{"formula": "iron monophosphide (FeP)", "sg": "Cmcm", "xc": "PBEsol+DMFT", "electronic specific heat coefficient [mJ/(mol K²)]": 3.552}
{"formula": "Cu3SrO4", "sg": "Cmmm", "xc": "PBEsol+DMFT", "electronic specific heat coefficient [mJ/(mol K²)]": 25.432}
{"formula": "GeTiS2Se2", "sg": "P3m1", "xc": "PBEsol+DMFT", "electronic specific heat coefficient [mJ/(mol K²)]": 1.398}
{"formula": "NiPt2Se6", "sg": "R-3", "xc": "PBEsol+DMFT", "electronic specific heat coefficient [mJ/(mol K²)]": 12.384}
{"formula": "NbBaAs2", "sg": "P63/mmc", "xc": "PBEsol+DMFT", "electronic specific heat coefficient [mJ/(mol K²)]": 7.696}
{"formula": "Ru2HfGe2", "sg": "I4/mmm", "xc": "PBEsol+DMFT", "electronic specific heat coefficient [mJ/(mol K²)]": 4.055}
{"formula": "CoYC", "sg": "P42/mmc", "xc": "PBEsol+DMFT", "electronic specific heat coefficient [mJ/(mol K²)]": 21.627, "measured": "Sommerfeld coefficient = 14.01 mJ/(mol K²)"}
{"formula": "Mo2NbO6", "sg": "P42/mnm", "xc": "PBEsol+DMFT", "electronic specific heat coefficient [mJ/(mol K²)]": 11.259}
{"formula": "Ti6N", "sg": "P-31m", "xc": "PBEsol+DMFT", "electronic specific heat coefficient [mJ/(mol K²)]": 19.306}
{"formula": "ZnNiPdCa2", "sg": "Imm2", "case": "at 5 gigapascals", "xc": "PBEsol+DMFT", "electronic specific heat coefficient [mJ/(mol K²)]": 5.935}
{"formula": "ZnRh2Ta", "sg": "Pmmm", "xc": "PBEsol+DMFT", "electronic specific heat coefficient [mJ/(mol K²)]": 5.084}
{"formula": "Ti3InO", "sg": "Cmcm", "case": "at 3 GPa", "xc": "PBEsol+DMFT", "electronic specific heat coefficient [mJ/(mol K²)]": 9.470}
{"formula": "Nb2PdSi2", "sg": "Immm", "xc": "PBEsol+DMFT", "electronic specific heat coefficient [mJ/(mol K²)]": 4.195}
{"formula": "Ti2WS5Te", "sg": "P3m1", "xc": "PBEsol+DMFT", "electronic specific heat coefficient [mJ/(mol K²)]": 12.447}
{"formula": "Ru3Al5", "sg": "I4mm", "xc": "PBEsol+DMFT", "electronic specific heat coefficient [mJ/(mol K²)]": 7.072}
{"formula": "Co3Si", "sg": "P63/mmc", "xc": "PBEsol+DMFT", "electronic specific heat coefficient [mJ/(mol K²)]": 19.108}
{"formula": "Mo2Ti2Se7Te", "sg": "Pm", "xc": "PBEsol+DMFT", "electronic specific heat coefficient [mJ/(mol K²)]": 22.98}
{"formula": "PdNiBaP4", "sg": "I-4m2", "case": "uniaxial strain ε = -1.5% along [100]", "xc": "PBEsol+DMFT", "electronic specific heat coefficient [mJ/(mol K²)]": 5.376}
{"formula": "Pt3Co", "sg": "Pm-3m", "case": "(001) biaxial strain, ε = -3%", "xc": "PBEsol+DMFT", "electronic specific heat coefficient [mJ/(mol K²)]": 75.16}
{"formula": "Cr5Si", "sg": "P-3m1", "case": "lattice parameters set to Fe5Si values", "xc": "PBEsol+DMFT", "electronic specific heat coefficient [mJ/(mol K²)]": 13.140}
{"formula": "AgNi3", "sg": "C2/m", "xc": "PBEsol+DMFT", "electronic specific heat coefficient [mJ/(mol K²)]": 103.92}
{"formula": "GaNi6Mg", "sg": "P4/mmm", "case": "lattice parameters set to MgPt6Ga values", "xc": "PBEsol+DMFT", "electronic specific heat coefficient [mJ/(mol K²)]": 135.68}
{"formula": "PtVGe", "sg": "P21/m", "case": "(100) biaxial strain, ε = +1.5%", "xc": "PBEsol+DMFT", "electronic specific heat coefficient [mJ/(mol K²)]": 5.373}
{"formula": "Ni7Ir", "sg": "Fm-3m", "xc": "PBEsol+DMFT", "remark": "doubtful: differences from other cells or methods may come from unequal k-meshes, smearings or other settings", "electronic specific heat coefficient [mJ/(mol K²)]": 91.84}